| formula | symmetry | method | magnitude of the Cl quadrupole coupling constant [MHz] | highest Cl NQR frequency [MHz] | fluorine electric field gradient (V$_{zz}$) [×10²¹ V/m²] | quadrupole asymmetry parameter for fluorine |
|---|---|---|---|---|---|---|
| K$_2$PaCl$_4$F$_2$ | C2/m, no. 12 | r²SCAN+rVV10 | 6.44 | 3.60 | 1.58 | 0.55 |